* KTmCdBr$_{6}$ [P$\bar{3}$1c, no. 163]: r2SCAN+rVV10 shifted to the HSE06 gap (remark: 4f levels left out) lowest photon energy with direct absorption coefficient α$_{dir}$ ≥ 1 μm⁻¹ 4.78 eV, calculated absorption onset energy minus bandgap 0.05 eV, lowest photon energy with direct absorption coefficient α$_{dir}$ ≥ 10 μm⁻¹ 5.13 eV, 589 nm absorption coefficient due to k-conserving transitions 0.00 per μm, theoretical maximum power conversion efficiency of a 0.5 μm thick solar cell from direct absorption 0.0 %
* Ra$_{2}$SrF$_{6}$ [Immm, no. 71]: r2SCAN shifted to the HSE06 gap lowest photon energy with direct absorption coefficient α$_{dir}$ ≥ 1 μm⁻¹ 8.24 eV, calculated absorption onset energy minus bandgap 0.26 eV, lowest photon energy with direct absorption coefficient α$_{dir}$ ≥ 10 μm⁻¹ 8.91 eV, 589 nm absorption coefficient due to k-conserving transitions 0.00 per μm, theoretical maximum power conversion efficiency of a 0.5 μm thick solar cell from direct absorption 0.0 %
* YInWO$_{6}$ [P4$_{2}$nm, no. 102]: r2SCAN shifted to the HSE06 gap lowest photon energy with direct absorption coefficient α$_{dir}$ ≥ 1 μm⁻¹ 4.27 eV, calculated absorption onset energy minus bandgap 0.40 eV, lowest photon energy with direct absorption coefficient α$_{dir}$ ≥ 10 μm⁻¹ 4.82 eV, 589 nm absorption coefficient due to k-conserving transitions 0.00 per μm, theoretical maximum power conversion efficiency of a 0.5 μm thick solar cell from direct absorption 0.0 %
* Tb$_{2}$Te$_{4}$O$_{11}$ [C2/c, no. 15]: r2SCAN shifted to the HSE06 gap (remark: 4f levels left out) lowest photon energy with direct absorption coefficient α$_{dir}$ ≥ 1 μm⁻¹ 4.76 eV, calculated absorption onset energy minus bandgap 0.13 eV, lowest photon energy with direct absorption coefficient α$_{dir}$ ≥ 10 μm⁻¹ 4.87 eV, 589 nm absorption coefficient due to k-conserving transitions 0.00 per μm, theoretical maximum power conversion efficiency of a 0.5 μm thick solar cell from direct absorption 0.0 %
* cupric tetrafluoroborate [C2/m, no. 12]: r2SCAN+rVV10 shifted to the HSE06 gap lowest photon energy with direct absorption coefficient α$_{dir}$ ≥ 1 μm⁻¹ 5.91 eV, calculated absorption onset energy minus bandgap 0.96 eV, lowest photon energy with direct absorption coefficient α$_{dir}$ ≥ 10 μm⁻¹ 7.58 eV, 589 nm absorption coefficient due to k-conserving transitions 0.00 per μm, theoretical maximum power conversion efficiency of a 0.5 μm thick solar cell from direct absorption 0.0 %
* Rb$_{2}$ZnPd$_{2}$O$_{6}$ [C2/m, no. 12]: r2SCAN shifted to the HSE06 gap lowest photon energy with direct absorption coefficient α$_{dir}$ ≥ 1 μm⁻¹ 3.00 eV, calculated absorption onset energy minus bandgap 0.04 eV, lowest photon energy with direct absorption coefficient α$_{dir}$ ≥ 10 μm⁻¹ 3.46 eV, 589 nm absorption coefficient due to k-conserving transitions 0.00 per μm, theoretical maximum power conversion efficiency of a 0.5 μm thick solar cell from direct absorption 4.4 %
* Fr2PCl5 [I4mm]: r2SCAN+rVV10 shifted to the HSE06 gap lowest photon energy with direct absorption coefficient α$_{dir}$ ≥ 1 μm⁻¹ 4.11 eV, calculated absorption onset energy minus bandgap 0.17 eV, lowest photon energy with direct absorption coefficient α$_{dir}$ ≥ 10 μm⁻¹ 4.17 eV, 589 nm absorption coefficient due to k-conserving transitions 0.00 per μm, theoretical maximum power conversion efficiency of a 0.5 μm thick solar cell from direct absorption 0.0 %
* BaCeV2O8 [P-3m1]: r2SCAN shifted to the HSE06 gap lowest photon energy with direct absorption coefficient α$_{dir}$ ≥ 1 μm⁻¹ 3.84 eV, calculated absorption onset energy minus bandgap 0.16 eV, lowest photon energy with direct absorption coefficient α$_{dir}$ ≥ 10 μm⁻¹ 3.95 eV, 589 nm absorption coefficient due to k-conserving transitions 0.00 per μm, theoretical maximum power conversion efficiency of a 0.5 μm thick solar cell from direct absorption 0.2 %
* C$_{24}$H$_{38}$Br$_{2}$NiO$_{2}$P$_{2}$ [P$\bar{1}$, no. 2]: r2SCAN+rVV10 shifted to the HSE06 gap lowest photon energy with direct absorption coefficient α$_{dir}$ ≥ 1 μm⁻¹ 4.22 eV, calculated absorption onset energy minus bandgap 0.61 eV, lowest photon energy with direct absorption coefficient α$_{dir}$ ≥ 10 μm⁻¹ 4.25 eV, 589 nm absorption coefficient due to k-conserving transitions 0.00 per μm, theoretical maximum power conversion efficiency of a 0.5 μm thick solar cell from direct absorption 0.0 %
* triclinic SnLi₂RbF₈ [P-1, No. 2]: r2SCAN shifted to the HSE06 gap lowest photon energy with direct absorption coefficient α$_{dir}$ ≥ 1 μm⁻¹ 4.46 eV, calculated absorption onset energy minus bandgap 0.09 eV, lowest photon energy with direct absorption coefficient α$_{dir}$ ≥ 10 μm⁻¹ 5.37 eV, 589 nm absorption coefficient due to k-conserving transitions 0.00 per μm, theoretical maximum power conversion efficiency of a 0.5 μm thick solar cell from direct absorption 0.0 %
* KAgCu2Cl4 [I222]: r2SCAN+rVV10 shifted to the HSE06 gap lowest photon energy with direct absorption coefficient α$_{dir}$ ≥ 1 μm⁻¹ 4.31 eV, calculated absorption onset energy minus bandgap 1.19 eV, lowest photon energy with direct absorption coefficient α$_{dir}$ ≥ 10 μm⁻¹ 4.82 eV, 589 nm absorption coefficient due to k-conserving transitions 0.00 per μm, theoretical maximum power conversion efficiency of a 0.5 μm thick solar cell from direct absorption 0.0 %
* CsRb$_{2}$K$_{3}$F$_{6}$ [C2/m, no. 12]: r2SCAN shifted to the HSE06 gap lowest photon energy with direct absorption coefficient α$_{dir}$ ≥ 1 μm⁻¹ 7.91 eV, calculated absorption onset energy minus bandgap 0.23 eV, lowest photon energy with direct absorption coefficient α$_{dir}$ ≥ 10 μm⁻¹ 8.76 eV, 589 nm absorption coefficient due to k-conserving transitions 0.00 per μm, theoretical maximum power conversion efficiency of a 0.5 μm thick solar cell from direct absorption 0.0 %
* K$_{4}$VCl$_{6}$ [P4/mnc, no. 128]: r2SCAN+U+rVV10 shifted to the HSE06 gap lowest photon energy with direct absorption coefficient α$_{dir}$ ≥ 1 μm⁻¹ 4.46 eV, calculated absorption onset energy minus bandgap 0.13 eV, lowest photon energy with direct absorption coefficient α$_{dir}$ ≥ 10 μm⁻¹ 6.72 eV, 589 nm absorption coefficient due to k-conserving transitions 0.00 per μm, theoretical maximum power conversion efficiency of a 0.5 μm thick solar cell from direct absorption 0.0 %
* AlSeBr$_{7}$ [Pc, no. 7]: r2SCAN+rVV10 shifted to the HSE06 gap lowest photon energy with direct absorption coefficient α$_{dir}$ ≥ 1 μm⁻¹ 3.17 eV, calculated absorption onset energy minus bandgap 0.03 eV, lowest photon energy with direct absorption coefficient α$_{dir}$ ≥ 10 μm⁻¹ 3.22 eV, 589 nm absorption coefficient due to k-conserving transitions 0.00 per μm, theoretical maximum power conversion efficiency of a 0.5 μm thick solar cell from direct absorption 3.0 %
* La3ScO6 [Cmc21]: r2SCAN shifted to the HSE06 gap lowest photon energy with direct absorption coefficient α$_{dir}$ ≥ 1 μm⁻¹ 5.74 eV, calculated absorption onset energy minus bandgap 0.31 eV, lowest photon energy with direct absorption coefficient α$_{dir}$ ≥ 10 μm⁻¹ 6.03 eV, 589 nm absorption coefficient due to k-conserving transitions 0.00 per μm, theoretical maximum power conversion efficiency of a 0.5 μm thick solar cell from direct absorption 0.0 %
* NaTlB$_{2}$Br$_{8}$ [R$\bar{3}$, no. 148]: r2SCAN+rVV10 shifted to the HSE06 gap lowest photon energy with direct absorption coefficient α$_{dir}$ ≥ 1 μm⁻¹ 5.59 eV, calculated absorption onset energy minus bandgap 0.06 eV, lowest photon energy with direct absorption coefficient α$_{dir}$ ≥ 10 μm⁻¹ 5.68 eV, 589 nm absorption coefficient due to k-conserving transitions 0.00 per μm, theoretical maximum power conversion efficiency of a 0.5 μm thick solar cell from direct absorption 0.0 %
* NaGaHfCl6 [P-31c]: r2SCAN+rVV10 shifted to the HSE06 gap lowest photon energy with direct absorption coefficient α$_{dir}$ ≥ 1 μm⁻¹ 3.95 eV, calculated absorption onset energy minus bandgap 0.35 eV, lowest photon energy with direct absorption coefficient α$_{dir}$ ≥ 10 μm⁻¹ 4.16 eV, 589 nm absorption coefficient due to k-conserving transitions 0.00 per μm, theoretical maximum power conversion efficiency of a 0.5 μm thick solar cell from direct absorption 0.1 %
* rubidium indium molybdate [P$\bar{3}$m1, no. 164]: r2SCAN shifted to the HSE06 gap lowest photon energy with direct absorption coefficient α$_{dir}$ ≥ 1 μm⁻¹ 5.85 eV, calculated absorption onset energy minus bandgap 0.14 eV, lowest photon energy with direct absorption coefficient α$_{dir}$ ≥ 10 μm⁻¹ 5.95 eV, 589 nm absorption coefficient due to k-conserving transitions 0.00 per μm, theoretical maximum power conversion efficiency of a 0.5 μm thick solar cell from direct absorption 0.0 %
* ordered Cs$_{0.4}$Na$_{0.6}$Br [C2/m, no. 12]: r2SCAN+rVV10 shifted to the HSE06 gap lowest photon energy with direct absorption coefficient α$_{dir}$ ≥ 1 μm⁻¹ 5.37 eV, calculated absorption onset energy minus bandgap 0.13 eV, lowest photon energy with direct absorption coefficient α$_{dir}$ ≥ 10 μm⁻¹ 6.32 eV, 589 nm absorption coefficient due to k-conserving transitions 0.00 per μm, theoretical maximum power conversion efficiency of a 0.5 μm thick solar cell from direct absorption 0.0 %
* C13H12O6 [P21]: r2SCAN+rVV10 shifted to the HSE06 gap lowest photon energy with direct absorption coefficient α$_{dir}$ ≥ 1 μm⁻¹ 5.47 eV, calculated absorption onset energy minus bandgap 0.43 eV, lowest photon energy with direct absorption coefficient α$_{dir}$ ≥ 10 μm⁻¹ 5.53 eV, 589 nm absorption coefficient due to k-conserving transitions 0.00 per μm, theoretical maximum power conversion efficiency of a 0.5 μm thick solar cell from direct absorption 0.0 %
* NiSnF4 [C2]: r2SCAN+U+rVV10 shifted to the HSE06 gap lowest photon energy with direct absorption coefficient α$_{dir}$ ≥ 1 μm⁻¹ 4.08 eV, calculated absorption onset energy minus bandgap 0.02 eV, lowest photon energy with direct absorption coefficient α$_{dir}$ ≥ 10 μm⁻¹ 4.29 eV, 589 nm absorption coefficient due to k-conserving transitions 0.00 per μm, theoretical maximum power conversion efficiency of a 0.5 μm thick solar cell from direct absorption 0.0 %
* aluminium selenide [Pnma, no. 62]: r2SCAN shifted to the HSE06 gap lowest photon energy with direct absorption coefficient α$_{dir}$ ≥ 1 μm⁻¹ 3.50 eV, calculated absorption onset energy minus bandgap 0.34 eV, lowest photon energy with direct absorption coefficient α$_{dir}$ ≥ 10 μm⁻¹ 3.87 eV, 589 nm absorption coefficient due to k-conserving transitions 0.00 per μm, theoretical maximum power conversion efficiency of a 0.5 μm thick solar cell from direct absorption 1.2 %
* C$_{9}$H$_{11}$AlO$_{2}$Se [P$\bar{1}$, no. 2]: r2SCAN+rVV10 shifted to the HSE06 gap lowest photon energy with direct absorption coefficient α$_{dir}$ ≥ 1 μm⁻¹ 4.90 eV, calculated absorption onset energy minus bandgap 0.18 eV, lowest photon energy with direct absorption coefficient α$_{dir}$ ≥ 10 μm⁻¹ 5.10 eV, 589 nm absorption coefficient due to k-conserving transitions 0.00 per μm, theoretical maximum power conversion efficiency of a 0.5 μm thick solar cell from direct absorption 0.0 %
* RbPdScCl$_{6}$ [P312, no. 149]: r2SCAN+rVV10 shifted to the HSE06 gap lowest photon energy with direct absorption coefficient α$_{dir}$ ≥ 1 μm⁻¹ 3.52 eV, calculated absorption onset energy minus bandgap 0.88 eV, lowest photon energy with direct absorption coefficient α$_{dir}$ ≥ 10 μm⁻¹ 3.64 eV, 589 nm absorption coefficient due to k-conserving transitions 0.00 per μm, theoretical maximum power conversion efficiency of a 0.5 μm thick solar cell from direct absorption 0.8 %